r2SCAN+rVV10 gives Fm-3m Co2MnSi(110) on P-43m Cu3NbSe4(110) a shortest distance across the interface of 2.29 angstrom and an interface dipole potential step ΔV of 0.61 eV.
r2SCAN+rVV10 predicts that a NbAs$_2$(001)/AlGaN$_2$(110) [wurtzite (10-10)] junction, lattice match 3 has a shortest distance across the interface of 2.10 angstrom and an interface dipole potential step ΔV of -0.140 eV.
r2SCAN+rVV10 gives a CaNb$_2$O$_4$(100)/PbS(100) junction a shortest distance across the interface of 2.52 angstrom and an interface dipole potential step ΔV of 0.08 eV.
r2SCAN+rVV10 gives a CoAl(111)/YOF(0001) junction a shortest distance across the interface of 1.91 angstrom and an interface dipole potential step ΔV of 1.62 eV.